Simulation summary

compound	symmetry	theory	result
CuAlO₂	I-4m2	PBE	unit cell volume (Z = 2) 103.4 Å³
Sn₇C	Pm	MACE-MPA-0 (machine-learned potential)	unit cell volume (Z = 1) 240.9 Å³
BaThI₆	C2	r2SCAN	unit cell volume 866.1 Å³; number of formula units Z 2
Hf₂TiAuC	P4/mmm	r2SCAN	unit cell volume (Z = 1) 82.45 Å³